First-principles data

Task: estimate the HSE06 result for manganese aluminum in Pmma (remark: other calculations of this phase find no net moment).
Answer: total magnetic moment 3.30 μB/formula unit

Q: What does r2SCAN give for Rb2AgO(NO3) in P21?
A: The total magnetic moment is 0.00 μB/formula unit.

Q: What does LDA give for thallium nickelate in R3c?
A: The total magnetic moment is 0.00 μB/formula unit.

Task: estimate the PBEsol result for cubic SrRuO3 in Pm-3m.
Answer: total magnetic moment 1.37 μB/formula unit

Q: What does HSE06+D3 give for LuBiTe3 in R3m?
A: The total magnetic moment is 0.00 μB/formula unit.

Q: What does r2SCAN give for CaNi2Al in P63/mmc?
A: The total magnetic moment is 0.00 μB/formula unit.

Q: What does r2SCAN+U give for NiMnCrO4 in Imma (remark: the magnetic order is undecided)?
A: The total magnetic moment is 2.00 μB/formula unit.

Q: What does HSE06 give for Be2ThB2O7 in Pmn21?
A: The total magnetic moment is 0.00 μB/formula unit.

Q: What does r2SCAN+rVV10 give for NaLa3Te4 in P63/mmc?
A: The total magnetic moment is 0.00 μB/formula unit.

Task: estimate the r2SCAN+rVV10 result for NaZrO(AsO4) in C2/c.
Answer: total magnetic moment 0.00 μB/formula unit

Q: What does r2SCAN give for powellite (calcium molybdenum oxide)?
A: The total magnetic moment is 0.00 μB/formula unit.

Task: estimate the r2SCAN result for MgCd8TeS8 in P-31m.
Answer: total magnetic moment 0.00 μB/formula unit

Q: What does r2SCAN give for LaMnNi2 in P2/c?
A: The total magnetic moment is 0.00 μB/formula unit.

Task: estimate the r2SCAN+rVV10 result for Cs2MgCo2Se4 in P42/nnm.
Answer: total magnetic moment 0.00 μB/formula unit

Task: estimate the r2SCANh result for Si27As4 in I-43m.
Answer: total magnetic moment 0.00 μB/formula unit

Task: estimate the r2SCAN result for Gd3Ni2Pb in Pnma.
Answer: total magnetic moment 22.73 μB/formula unit

Task: estimate the r2SCAN result for LiTmSn2 in P4/mmm (remark: 4f moments left out).
Answer: total magnetic moment 0.00 μB/formula unit

Task: estimate the WC result for CoPtNi2 in I-4m2.
Answer: total magnetic moment 3.43 μB/formula unit

Q: What does r2SCAN+rVV10 give for CeTeCl in Pnma (remark: the magnetic order is undecided)?
A: The total magnetic moment is 0.00 μB/formula unit.

Q: What does vdW-DF-cx give for K4Pd2PoSe2S in Pmm2?
A: The total magnetic moment is 0.00 μB/formula unit.

Q: What does r2SCAN+rVV10 give for Rb4Y3PaSe8 in R-3m?
A: The total magnetic moment is 1.83 μB/formula unit.

Task: estimate the PBEsol+U result for EuAg3Ga in I4mm (remark: another spin order may be lower).
Answer: total magnetic moment 7.30 μB/formula unit

Q: What does r2SCAN give for Ba2Sr6IrPd in Fm-3m?
A: The total magnetic moment is 1.61 μB/formula unit.

Q: What does r2SCAN+rVV10 give for CsCeZnTe3 in Cmcm (remark: the magnetic order is undecided)?
A: The total magnetic moment is 0.00 μB/formula unit.

Q: What does vdW-DF-cx give for Ac2NI3 in P-1?
A: The total magnetic moment is 0.00 μB/formula unit.

Task: estimate the r2SCAN result for CaCo2O4 in Cmcm (remark: the magnetic order is undecided).
Answer: total magnetic moment 0.00 μB/formula unit

Q: What does PBE give for Lu6Ni2Ga in Immm?
A: The total magnetic moment is 0.00 μB/formula unit.

Q: What does optB86b-vdW give for barium tellurite in R3m?
A: The total magnetic moment is 0.00 μB/formula unit.

Task: estimate the r2SCAN+U result for CaNi2RuO6 in R3.
Answer: total magnetic moment 0.00 μB/formula unit

Q: What does r2SCAN+D4 give for MoSi2N4 in P63/mmc?
A: The total magnetic moment is 0.00 μB/formula unit.

Q: What does rev-vdW-DF2 give for Ge3As2Te3 in R3m?
A: The total magnetic moment is 0.00 μB/formula unit.

Task: estimate the HSE06 result for SrMg3SiN4 in I41/a.
Answer: total magnetic moment 0.00 μB/formula unit